Computed values

LaRhAu (space group P21/c, #14) by r²SCAN -> E_hull 63 meV atom⁻¹, energy of cohesion 5.01 eV/atom, DOS at EF 0.40 per eV per atom, band value of the electronic specific heat coefficient 2.82 mJ/(mol K²), ρ_calc 11.06 g/cm3, ΔHf (incl. SOC) -0.747 eV/atom
Tl3HgSe2 (space group C2/m, #12) by r2SCAN+rVV10 -> E_hull 48 meV atom⁻¹, energy of cohesion 2.52 eV/atom, DOS at EF 0.28 per eV per atom, band value of the electronic specific heat coefficient 3.90 mJ/(mol K²), ρ_calc 9.42 g/cm3, ΔHf (incl. SOC) -0.277 eV/atom
indium (In) (space group Cmcm, #63) by r²SCAN -> energy of cohesion 2.39 eV/atom, DOS at EF 0.44 per eV per atom, band value of the electronic specific heat coefficient 1.04 mJ/(mol K²), ρ_calc 7.15 g/cm3 [measured: In (I4/mmm): cohesive energy = 2.52 eV per atom (0 K), Sommerfeld coefficient = 1.672 mJ/(mol K²); In (distorted ccp, I4/mmm): density = 7.31 g/cm³]
LaAg10Zn2 (space group Fmmm) by r²SCAN -> E_hull 16 meV atom⁻¹, energy of cohesion 2.84 eV/atom, DOS at EF 0.36 per eV per atom, band value of the electronic specific heat coefficient 11.0 mJ/(mol K²), ρ_calc 9.31 g/cm3
CuNb2S5O (space group P1, #1), +4.5% uniaxial strain along [010] by PBEsol+DMFT -> γel 7.110 mJ/(mol K²)
Ca3Pd2P4 (space group C2/m, #12) by r²SCAN -> E_hull 10 meV atom⁻¹, energy of cohesion 4.20 eV/atom, DOS at EF 0.34 per eV per atom, band value of the electronic specific heat coefficient 7.29 mJ/(mol K²), ρ_calc 4.36 g/cm3
(311) CrRh3 surface (space group Pm-3m, #221), 4.5 Å film by PBEsol+DMFT -> γel 19.676 mJ/(mol K²)
Sr3Ni2P3 (space group Cmcm, #63) by r²SCAN -> E_hull 129 meV atom⁻¹, energy of cohesion 4.04 eV/atom, DOS at EF 0.29 per eV per atom, band value of the electronic specific heat coefficient 5.52 mJ/(mol K²), ρ_calc 4.68 g/cm3
In15Bi4Sb (space group P4/mmm, #123) by r2SCAN+rVV10 -> E_hull 77 meV atom⁻¹, energy of cohesion 2.59 eV/atom, DOS at EF 0.47 per eV per atom, band value of the electronic specific heat coefficient 22.4 mJ/(mol K²), ρ_calc 8.11 g/cm3, ΔHf (incl. SOC) 0.035 eV/atom
Sr4PtAu3 (space group Pmm2, #25) by r²SCAN -> E_hull 6 meV atom⁻¹, energy of cohesion 3.73 eV/atom, DOS at EF 0.48 per eV per atom, band value of the electronic specific heat coefficient 8.96 mJ/(mol K²), ρ_calc 8.23 g/cm3, ΔHf (incl. SOC) -0.824 eV/atom
Mg3Zn4Ga4 (space group Immm, #71) by r²SCAN -> E_hull 54 meV atom⁻¹, energy of cohesion 2.11 eV/atom, DOS at EF 0.25 per eV per atom, band value of the electronic specific heat coefficient 6.6 mJ/(mol K²), ρ_calc 5.35 g/cm3
SrCuSF (space group P4/nmm) by r²SCAN -> heat capacity at 50 K and constant volume 29.6 J/(mol K), heat capacity at 100 K and constant volume 60.0 J/(mol K), heat capacity at 200 K and constant volume 85.2 J/(mol K), heat capacity at 298 K and constant volume 92.4 J/(mol K), heat capacity at 600 K and constant volume 98.0 J/(mol K), heat capacity at 1000 K and constant volume 99.2 J/(mol K)
Y4Ga3Al (space group Pmm2) by r²SCAN -> E_hull 2 meV atom⁻¹, energy of cohesion 4.27 eV/atom, DOS at EF 0.56 per eV per atom, band value of the electronic specific heat coefficient 10.56 mJ/(mol K²), ρ_calc 5.06 g/cm3
Ag9Al2Sn (space group P4/mmm, #123) by r²SCAN -> E_hull 58 meV atom⁻¹, energy of cohesion 3.02 eV/atom, DOS at EF 0.30 per eV per atom, band value of the electronic specific heat coefficient 8.5 mJ/(mol K²), ρ_calc 9.10 g/cm3, ΔHf (incl. SOC) 0.005 eV/atom
Y2FeRu3 (space group R-3m, #166) by r²SCAN -> E_hull 0.0 meV atom⁻¹, energy of cohesion 5.56 eV/atom, DOS at EF 0.74 per eV per atom, band value of the electronic specific heat coefficient 10.56 mJ/(mol K²), ρ_calc 8.53 g/cm3
NdRhIn5 (space group P4/mmm, #123) by r²SCAN -> E_hull 0.0 meV atom⁻¹, DOS at EF 0.26 per eV per atom, band value of the electronic specific heat coefficient 4.34 mJ/(mol K²), ρ_calc 8.30 g/cm3
BaIn2F8 (space group C2/m) by r²SCAN -> heat capacity at 50 K and constant volume 44 J/(mol K), heat capacity at 100 K and constant volume 119 J/(mol K), heat capacity at 200 K and constant volume 205 J/(mol K), heat capacity at 298 K and constant volume 238 J/(mol K), heat capacity at 600 K and constant volume 264 J/(mol K), heat capacity at 1000 K and constant volume 271 J/(mol K)
CaMgTe2 (space group R-3m, #166) by PET-OMAD-S (machine-learned potential) -> lowest zone-center optical phonon frequency (negative if imaginary) 83.26 cm⁻¹, average linear thermal expansion coefficient at room temperature 13.59 ppm/K, CTE perpendicular to c at room temperature 3.423 ppm/K, linear expansion coefficient α∥c at room temperature 33.92 ppm/K, macroscopic Grüneisen parameter at room temperature 1.337, Cp at room temperature 97.72 J/(mol K)
non-crystalline Ge0.34Te0.66 by r2SCAN+rVV10 (remark: a learned potential made the glass) -> vibrational entropy at 300 K 5.69 k_B per atom, zero-point energy per atom 20.0 meV atom⁻¹
Ir4Cu2B3 (space group Amm2, #38) by r²SCAN -> E_hull 1 meV atom⁻¹, energy of cohesion 6.30 eV/atom, DOS at EF 0.28 per eV per atom, band value of the electronic specific heat coefficient 5.85 mJ/(mol K²), ρ_calc 15.23 g/cm3, ΔHf (incl. SOC) -0.191 eV/atom
KTlSn (space group C2/m) by r²SCAN -> E_hull 3 meV atom⁻¹, energy of cohesion 2.31 eV/atom, DOS at EF 0.20 per eV per atom, band value of the electronic specific heat coefficient 1.41 mJ/(mol K²), ρ_calc 6.03 g/cm3, ΔHf (incl. SOC) -0.264 eV/atom
La4Mg3Ge (space group P4/mmm, #123) by r²SCAN -> E_hull 66 meV atom⁻¹, energy of cohesion 3.40 eV/atom, DOS at EF 0.91 per eV per atom, band value of the electronic specific heat coefficient 17.12 mJ/(mol K²), ρ_calc 4.83 g/cm3
AgCuAl2Te4 (space group I-4) by r2SCAN+rVV10 -> heat capacity at 50 K and constant volume 81.6 J/(mol K), heat capacity at 100 K and constant volume 136.0 J/(mol K), heat capacity at 200 K and constant volume 176.0 J/(mol K), heat capacity at 298 K and constant volume 188.0 J/(mol K), heat capacity at 600 K and constant volume 196.8 J/(mol K), heat capacity at 1000 K and constant volume 198.4 J/(mol K)
Nb2CSe2 (space group R-3m, #166), started as R-3m by PBEsol+DMFT -> γel 2.845 mJ/(mol K²)